NbTaO5 (Pnma) by r²SCAN → EFG Vzz (Ta) 1.37 ×10²¹ V/m², Ta-site field-gradient asymmetry parameter 0.09, magnitude of the Ta quadrupole coupling constant 105 MHz, frequency of the uppermost Ta NQR line 22.5 MHz, EFG Vzz (Nb) -1.50 ×10²¹ V/m², Nb-site field-gradient asymmetry parameter 0.52
SrB4O7 (Pmn21), (100) surface, ending in SrO over B, from the bulk band edges by HSE → surface ionization energy 5.83 eV